Simulation summary

r²SCAN+U gives TlSrCrF6 in Imma a NV (300 K) of 9.2e+19 cm^-3, a splitting between the top valence band and the next same-spin band of 0.13 eV and an E_VBM − E_VBM(opposite spin) of 1.10 eV. DFT (r2SCAN) predicts that LiBaEuO3 in Cmcm has a NV (300 K) of 1.8e+20 cm^-3, a splitting between the top valence band and the next same-spin band of 0.00 eV and an E_VBM − E_VBM(opposite spin) of 1.17 eV. DFT (r2SCAN) gives ordered Na1.5Li0.5PuS3 in C2/m a NV (300 K) of 4.7e+19 cm^-3, a splitting between the top valence band and the next same-spin band of 0.09 eV and an E_VBM − E_VBM(opposite spin) of 0.83 eV. DFT (r2SCAN) predicts that Ba2PuO2(PO4)2 in C2/m has a NV (300 K) of 4e+20 cm^-3, a splitting between the top valence band and the next same-spin band of 0.12 eV and an E_VBM − E_VBM(opposite spin) of 0.18 eV. r²SCAN+U predicts that Rb3WF6 in P4/mnc has a NV (300 K) of 2.5e+21 cm^-3 and a splitting between the top valence band and the next same-spin band of 0.00 eV. DFT (r2SCAN) predicts that α-CuMoO4 has a NV (300 K) of 4.8e+20 cm^-3, a splitting between the top valence band and the next same-spin band of 0.00 eV and an E_VBM − E_VBM(opposite spin) of 0.25 eV. DFT (r2SCAN) predicts that NaAmPO4 in P3m1 has a NV (300 K) of 3.5e+21 cm^-3 and a splitting between the top valence band and the next same-spin band of 0.00 eV. r²SCAN+U predicts that Sr10Mg4FeMo5O30 in P-1 has a NV (300 K) of 3.4e+20 cm^-3, a splitting between the top valence band and the next same-spin band of 1.28 eV and an E_VBM − E_VBM(opposite spin) of 0.08 eV. r²SCAN+U+rVV10 gives RbCo2CrCl8 in R-3 a NV (300 K) of 5.1e+20 cm^-3, a splitting between the top valence band and the next same-spin band of 0.00 eV and an E_VBM − E_VBM(opposite spin) of 0.08 eV. DFT (r2SCAN) gives Na3Np2TaN6 in C2/m a NV (300 K) of 2.5e+20 cm^-3, a splitting between the top valence band and the next same-spin band of 0.07 eV and an E_VBM − E_VBM(opposite spin) of 1.19 eV. DFT (r2SCAN) gives Ba2Cu2Te4O11Br2 in P-1 a NV (300 K) of 1.1e+20 cm^-3, a splitting between the top valence band and the next same-spin band of 0.15 eV and an E_VBM − E_VBM(opposite spin) of 0.00 eV. r²SCAN+U gives V4O3F9 in P1 a NV (300 K) of 4.4e+20 cm^-3, a splitting between the top valence band and the next same-spin band of 0.01 eV and an E_VBM − E_VBM(opposite spin) of 0.40 eV. DFT (r2SCAN) gives CuRhF6 in R-3 a NV (300 K) of 3e+20 cm^-3, a splitting between the top valence band and the next same-spin band of 0.00 eV and an E_VBM − E_VBM(opposite spin) of 0.26 eV. r²SCAN+U predicts that CsTlUBr6 in P-31c has a NV (300 K) of 1.6e+20 cm^-3, a splitting between the top valence band and the next same-spin band of 0.00 eV and an E_VBM − E_VBM(opposite spin) of 0.68 eV. r²SCAN+U gives TlWF6 in P-1 a NV (300 K) of 6.2e+20 cm^-3, a splitting between the top valence band and the next same-spin band of 2.34 eV and an E_VBM − E_VBM(opposite spin) of 2.23 eV. DFT (r2SCAN) gives CeYS3 in Pnma a NV (300 K) of 2.8e+20 cm^-3, a splitting between the top valence band and the next same-spin band of 0.00 eV and an E_VBM − E_VBM(opposite spin) of 1.09 eV. r²SCAN+U gives Li8Mn2Pa2O11 in P1 a NV (300 K) of 2.4e+20 cm^-3, a splitting between the top valence band and the next same-spin band of 0.11 eV and an E_VBM − E_VBM(opposite spin) of 0.23 eV. r²SCAN+rVV10 predicts that C8H10CoN4O6S2 in P-1 has a NV (300 K) of 1.4e+20 cm^-3, a splitting between the top valence band and the next same-spin band of 0.16 eV and an E_VBM − E_VBM(opposite spin) of 0.32 eV. DFT (r2SCAN) predicts that AlMo4S8 in R3m has a NV (300 K) of 2.9e+20 cm^-3, a splitting between the top valence band and the next same-spin band of 0.03 eV and an E_VBM − E_VBM(opposite spin) of 0.09 eV. DFT (r2SCAN) predicts that Li3RhNp2Se6 in C2/m has a NV (300 K) of 8e+19 cm^-3, a splitting between the top valence band and the next same-spin band of 0.15 eV and an E_VBM − E_VBM(opposite spin) of 1.07 eV. DFT (r2SCAN) predicts that Eu2Ta2O7Cl2 in C2/m has a NV (300 K) of 3.3e+20 cm^-3, a splitting between the top valence band and the next same-spin band of 0.01 eV and an E_VBM − E_VBM(opposite spin) of 0.26 eV. r²SCAN+U gives CuV6O15 in P1 a NV (300 K) of 9e+20 cm^-3, a splitting between the top valence band and the next same-spin band of 0.04 eV and an E_VBM − E_VBM(opposite spin) of 0.09 eV. r²SCAN+U+rVV10 predicts that Rb3V2Cl9 in P63/mmc has a NV (300 K) of 2.1e+20 cm^-3, a splitting between the top valence band and the next same-spin band of 0.00 eV and an E_VBM − E_VBM(opposite spin) of 1.07 eV. DFT (r2SCAN) gives Rb3CePu2O9 in Cm a NV (300 K) of 5.5e+20 cm^-3, a splitting between the top valence band and the next same-spin band of 0.17 eV and an E_VBM − E_VBM(opposite spin) of 1.04 eV. DFT (r2SCAN) gives LiAmCl4 in I41/a a NV (300 K) of 4.3e+20 cm^-3, a splitting between the top valence band and the next same-spin band of 0.00 eV and an E_VBM − E_VBM(opposite spin) of 1.01 eV. r²SCAN+U+rVV10 gives KPb2TiBr8 in P-1 a NV (300 K) of 3.5e+20 cm^-3, a splitting between the top valence band and the next same-spin band of 0.52 eV and an E_VBM − E_VBM(opposite spin) of 0.58 eV. DFT (r2SCAN) gives LiCuRuF6 in Pc a NV (300 K) of 2.3e+20 cm^-3, a splitting between the top valence band and the next same-spin band of 0.00 eV and an E_VBM − E_VBM(opposite spin) of 0.61 eV. r²SCAN+rVV10 predicts that BaAg2NpBr8 in P-1 has a NV (300 K) of 3.8e+20 cm^-3, a splitting between the top valence band and the next same-spin band of 0.07 eV and an E_VBM − E_VBM(opposite spin) of 0.01 eV. r²SCAN+U predicts that Na2InVF8 in Cmmm has a NV (300 K) of 1.3e+21 cm^-3 and a splitting between the top valence band and the next same-spin band of 0.56 eV. r²SCAN+U gives Ba3Cr2O8 in C2 a NV (300 K) of 3.2e+20 cm^-3, a splitting between the top valence band and the next same-spin band of 0.08 eV and an E_VBM − E_VBM(opposite spin) of 2.40 eV. r²SCAN+U+rVV10 predicts that Rb3Na3CrBr8 in C2/m has a NV (300 K) of 2.6e+20 cm^-3, a splitting between the top valence band and the next same-spin band of 0.93 eV and an E_VBM − E_VBM(opposite spin) of 1.68 eV. r²SCAN+rVV10 predicts that K2Pa2S5 in Cmce has a NV (300 K) of 1.3e+20 cm^-3, a splitting between the top valence band and the next same-spin band of 0.12 eV and an E_VBM − E_VBM(opposite spin) of 1.69 eV.